crystal  symmetry  functional  result
Fe-Ni compound Fe3Ni8  C2/m  DFT-r2SCAN  volume scaling exponent of the magnetic moment 0.58; bulk modulus under hydrostatic loading 206 GPa
Ir2ZnB2  I4/mmm  HSE06+SOC  intrinsic carrier concentration n_i at T = 300 K 2.6e+20 cm⁻³; intrinsic carrier concentration n_i at T = 600 K 3.6e+20 cm⁻³; intrinsic carrier concentration n_i at T = 900 K 5.1e+20 cm⁻³